{"formula": "Ca2Ni4SnGe3", "sg": "P-4m2", "xc": "r2SCAN", "convex hull distance ΔE_hull [meV atom⁻¹]": 36, "E_coh [eV atom⁻¹]": 4.25, "total DOS at the Fermi energy [per eV per atom]": 0.51, "bare Sommerfeld coefficient [mJ/(mol K²)]": 11.9, "density [g/cm^3]": 6.39, "formation energy per atom including spin-orbit coupling [eV atom⁻¹]": -0.486}
{"formula": "La3Pt4Ga2", "sg": "C2/m", "xc": "r2SCAN", "convex hull distance ΔE_hull [meV atom⁻¹]": 64, "E_coh [eV atom⁻¹]": 5.57, "total DOS at the Fermi energy [per eV per atom]": 0.58, "bare Sommerfeld coefficient [mJ/(mol K²)]": 12.24, "density [g/cm^3]": 11.06, "formation energy per atom including spin-orbit coupling [eV atom⁻¹]": -1.083}
{"formula": "NbCu3", "sg": "Pmmn", "xc": "r2SCAN", "convex hull distance ΔE_hull [meV atom⁻¹]": 94, "E_coh [eV atom⁻¹]": 4.45, "total DOS at the Fermi energy [per eV per atom]": 0.29, "bare Sommerfeld coefficient [mJ/(mol K²)]": 2.76, "density [g/cm^3]": 8.98}
{"formula": "Ca2Zn4AlGe3", "sg": "P-4m2", "xc": "r2SCAN", "convex hull distance ΔE_hull [meV atom⁻¹]": 33, "E_coh [eV atom⁻¹]": 2.92, "total DOS at the Fermi energy [per eV per atom]": 0.19, "bare Sommerfeld coefficient [mJ/(mol K²)]": 4.5, "density [g/cm^3]": 5.16}
{"formula": "GdY2Mg3Ru2Pt", "sg": "Amm2", "xc": "r2SCAN", "convex hull distance ΔE_hull [meV atom⁻¹]": 0.0, "E_coh [eV atom⁻¹]": 4.46, "total DOS at the Fermi energy [per eV per atom]": 0.30, "bare Sommerfeld coefficient [mJ/(mol K²)]": 6.39, "density [g/cm^3]": 7.20, "formation energy per atom including spin-orbit coupling [eV atom⁻¹]": -0.486}
{"formula": "Y3Sc2Sb3", "sg": "P63/mcm", "xc": "r2SCAN+rVV10", "convex hull distance ΔE_hull [meV atom⁻¹]": 33, "E_coh [eV atom⁻¹]": 4.82, "total DOS at the Fermi energy [per eV per atom]": 0.58, "bare Sommerfeld coefficient [mJ/(mol K²)]": 10.88, "density [g/cm^3]": 5.92, "formation energy per atom including spin-orbit coupling [eV atom⁻¹]": -1.090}
{"formula": "LiCeSn", "sg": "P63mc", "xc": "r2SCAN", "convex hull distance ΔE_hull [meV atom⁻¹]": 0.0, "E_coh [eV atom⁻¹]": 3.65, "total DOS at the Fermi energy [per eV per atom]": 0.11, "bare Sommerfeld coefficient [mJ/(mol K²)]": 0.75, "density [g/cm^3]": 5.62}
{"formula": "La2ScRh4As3", "sg": "P-4m2", "xc": "r2SCAN", "convex hull distance ΔE_hull [meV atom⁻¹]": 76, "E_coh [eV atom⁻¹]": 5.34, "total DOS at the Fermi energy [per eV per atom]": 0.60, "bare Sommerfeld coefficient [mJ/(mol K²)]": 14.1, "density [g/cm^3]": 8.41}
{"formula": "Ba4SbIBr2", "sg": "P2/m", "xc": "r2SCAN+rVV10", "convex hull distance ΔE_hull [meV atom⁻¹]": 29, "E_coh [eV atom⁻¹]": 3.79, "total DOS at the Fermi energy [per eV per atom]": 0.45, "bare Sommerfeld coefficient [mJ/(mol K²)]": 8.56, "density [g/cm^3]": 5.06, "formation energy per atom including spin-orbit coupling [eV atom⁻¹]": -1.767}
{"formula": "RbLuCuSe3", "sg": "Cmcm", "xc": "r2SCAN+rVV10", "convex hull distance ΔE_hull [meV atom⁻¹]": 30, "E_coh [eV atom⁻¹]": 4.29, "total DOS at the Fermi energy [per eV per atom]": 0.72, "bare Sommerfeld coefficient [mJ/(mol K²)]": 10.20, "density [g/cm^3]": 5.97}
{"formula": "Mg5InSn4", "sg": "P4/mmm", "xc": "r2SCAN", "convex hull distance ΔE_hull [meV atom⁻¹]": 144, "E_coh [eV atom⁻¹]": 2.45, "total DOS at the Fermi energy [per eV per atom]": 0.42, "bare Sommerfeld coefficient [mJ/(mol K²)]": 9.9, "density [g/cm^3]": 5.01, "formation energy per atom including spin-orbit coupling [eV atom⁻¹]": -0.051}
{"formula": "Sr3Ga2Sn2", "sg": "Immm", "xc": "r2SCAN", "convex hull distance ΔE_hull [meV atom⁻¹]": 0.0, "E_coh [eV atom⁻¹]": 3.23, "total DOS at the Fermi energy [per eV per atom]": 0.27, "bare Sommerfeld coefficient [mJ/(mol K²)]": 4.41, "density [g/cm^3]": 4.90, "formation energy per atom including spin-orbit coupling [eV atom⁻¹]": -0.717}